Computed values

r2SCAN meta-GGA gives Ni₁₄VSb in P4/mmm a volume of the conventional unit cell of 178.4 Å³ and a number of atoms in the cell of 16.